Computed values

Mg3RhAl3Si2 (P-62m) | DFT (LDA) | cell volume 149.2 Å³ | number of atoms in the cell 9 | volume per atom 16.58 Å³
MgCdZn2S4 (P3m1) | r2SCAN+D3(BJ) | cell volume 171.3 Å³ | number of formula units Z 1 | volume per atom 21.41 Å³
B4PAsSb2 (Pmm2) | DFT (r2SCAN) | cell volume 122.0 Å³ | number of formula units Z 1 | volume per atom 15.25 Å³
Mg3SnSTe3 (Cm) | WC | cell volume (16 atoms) 412.0 Å³ | volume per atom 25.75 Å³